Task: estimate the r²SCAN+rVV10 result for the V_{Ca}^{0} defect in Ca4Sn2O (space group I41/amd, No. 141).
Answer: M_tot(with vacancy) − M_tot(pristine) 0.00 Bohr magnetons

Q: What does DFT-r2SCAN give for the V_{B}^{0} defect in BaBS3 (space group P1, No. 1)?
A: The M_tot(with vacancy) − M_tot(pristine) is 1 Bohr magnetons.

Q: What does DFT-r2SCAN give for the V_{O}^{0} defect in Ba2HfTaO6 (space group P4/mmm, No. 123)?
A: The M_tot(with vacancy) − M_tot(pristine) is 1.39 Bohr magnetons.

Q: What does DFT-r2SCAN give for the V_{Hf}^{0} defect in HfRhSi (space group Pnma, No. 62)?
A: The M_tot(with vacancy) − M_tot(pristine) is 0.00 Bohr magnetons.